Simulation summary

1. Pd2HfGa (No. 225): DFT-PBE ρ_calc 11.51 g/cm3, energy above the convex hull of competing phases 33 meV per atom, cohesive energy (E_coh) 4.83 eV/atom, DOS at the Fermi level 0.58 per eV per atom